ordered Sc3AsSe1.5S0.5 (C2, No. 5)
functional: AM05
remark: doubtful: it includes the strain energy of another functional's geometry
energy of mixing from Sc3AsSe2 and Sc3AsS2 in the Immm structure: 0.449 meV/atom